CaP (space group P-6m2) | r²SCAN | E_f -1.24 eV atom⁻¹
ThPtSn (space group F-43m) | r²SCAN | E_f -1.18 eV atom⁻¹